Pb6S3Se2Te (P4/mmm)
functional: PBE
cell volume: 361.4 Å³
number of atoms in the cell: 12
volume per atom: 30.12 Å³

lithium nickelate (P21/c)
functional: HSE06
cell volume: 131.4 Å³
number of formula units Z: 4

Li23Zr12N23 (P31m)
functional: r²SCAN
cell volume (58 atoms): 606.1 Å³

Al2Co8MoTi (P3m1)
functional: PBEsol
cell volume: 138.6 Å³
number of formula units Z: 1
volume per atom: 11.55 Å³

Zn2SiS4 (Pmn21)
functional: PBE
cell volume (Z = 2): 298.5 Å³
volume per atom: 21.32 Å³

HgKLiSe2 (I-4m2)
functional: PBEsol
cell volume (Z = 2): 251.4 Å³
volume per atom: 25.14 Å³

normal spinel magnesium aluminum oxide
functional: PW91
cell volume (56 atoms): 543.3 Å³
volume per atom: 9.701 Å³

Ca2CdSi (Fm-3m)
functional: PET-OMat-S (machine-learned potential)
cell volume: 408.2 Å³
number of atoms in the cell: 16
volume per atom: 25.51 Å³

CsGe4Rh4Sr (P4/mmm)
functional: r²SCAN
cell volume: 221.3 Å³
number of atoms in the cell: 10

ytterbium(II) chloride (P42/mnm)
functional: r²SCAN
cell volume (Z = 2): 170.4 Å³
volume per atom: 28.40 Å³

AlAsGaSb (R3m)
functional: MACE-MPA-0 (machine-learned potential)
cell volume (hexagonal axes): 321.6 Å³
number of atoms in the cell: 12

CDy3Pb (Pm-3m)
functional: r²SCAN
cell volume: 117.0 Å³
number of formula units Z: 1